{"compound": "Ba3ZnTe2O9", "space_group": "P-3m1", "method": "r2SCAN meta-GGA", "fraction of incident sunlight absorbed by an opaque specimen [%]": 73, "daylight transmittance of a 10 nm film [%]": 83, "width of the hyperbolic frequency range [eV]": 0.12, "avg. Im ε_inter for λ from 800 to 2500 nm": 9.8}
{"compound": "FrKSb3", "space_group": "Fmmm", "method": "r²SCAN+rVV10", "fraction of incident sunlight absorbed by an opaque specimen [%]": 72, "daylight transmittance of a 10 nm film [%]": 58, "width of the hyperbolic frequency range [eV]": 0.00, "avg. Im ε_inter for λ from 800 to 2500 nm": 6.5}
{"compound": "Bi4Te5Se", "space_group": "C2/m", "method": "r²SCAN+rVV10", "fraction of incident sunlight absorbed by an opaque specimen [%]": 45, "daylight transmittance of a 10 nm film [%]": 17, "width of the hyperbolic frequency range [eV]": 0.00, "avg. Im ε_inter for λ from 800 to 2500 nm": 22}
{"compound": "AgAuIn2Se4", "space_group": "I-42m", "method": "r²SCAN+rVV10", "fraction of incident sunlight absorbed by an opaque specimen [%]": 73, "daylight transmittance of a 10 nm film [%]": 61, "width of the hyperbolic frequency range [eV]": 0.00, "avg. Im ε_inter for λ from 800 to 2500 nm": 3.6}
{"compound": "Cs4NaAu3", "space_group": "Pmm2", "method": "r2SCAN meta-GGA", "fraction of incident sunlight absorbed by an opaque specimen [%]": 72, "daylight transmittance of a 10 nm film [%]": 60, "width of the hyperbolic frequency range [eV]": 0.00, "avg. Im ε_inter for λ from 800 to 2500 nm": 9.3}
{"compound": "YAu4Bi", "space_group": "F-43m", "method": "r2SCAN meta-GGA", "fraction of incident sunlight absorbed by an opaque specimen [%]": 39, "daylight transmittance of a 10 nm film [%]": 16, "avg. Im ε_inter for λ from 800 to 2500 nm": 48}
{"compound": "TiSnS3", "space_group": "P21/m", "method": "r²SCAN+rVV10", "fraction of incident sunlight absorbed by an opaque specimen [%]": 61, "daylight transmittance of a 10 nm film [%]": 52, "width of the hyperbolic frequency range [eV]": 0.00, "avg. Im ε_inter for λ from 800 to 2500 nm": 14}
{"compound": "La6SbAs5", "space_group": "C2/m", "method": "r²SCAN+rVV10", "fraction of incident sunlight absorbed by an opaque specimen [%]": 64, "daylight transmittance of a 10 nm film [%]": 46, "width of the hyperbolic frequency range [eV]": 0.00, "avg. Im ε_inter for λ from 800 to 2500 nm": 9.7}
{"compound": "MgPt3O8", "space_group": "R-3m", "method": "r²SCAN+rVV10", "fraction of incident sunlight absorbed by an opaque specimen [%]": 78, "daylight transmittance of a 10 nm film [%]": 77, "width of the hyperbolic frequency range [eV]": 0.00, "avg. Im ε_inter for λ from 800 to 2500 nm": 5.9}
{"compound": "YbBO2(OH)", "space_group": "P21/c", "method": "r2SCAN meta-GGA", "fraction of incident sunlight absorbed by an opaque specimen [%]": 87, "daylight transmittance of a 10 nm film [%]": 82, "width of the hyperbolic frequency range [eV]": 0.00, "avg. Im ε_inter for λ from 800 to 2500 nm": 0.95}